DFT results

When MgSnO3 (magnesium metastannate) [R3c, #161] is calculated with r²SCAN, harmonic, at constant volume, the r2SCAN harmonic phonon heat capacity at 298 K is 92.5 J/(mol K).
When Sr2La2O5 [C2/c, #15] is calculated with r²SCAN, harmonic, at constant volume, the r2SCAN harmonic phonon heat capacity at 298 K is 198.9 J/(mol K).
When Ca2Ti3O8 [C2/m, #12] is calculated with r²SCAN, harmonic, at constant volume, the r2SCAN harmonic phonon heat capacity at 298 K is 244 J/(mol K).
When SrPtAs [P213] is calculated with r²SCAN+rVV10, harmonic, at constant volume, the r2SCAN harmonic phonon heat capacity at 298 K is 71.7 J/(mol K).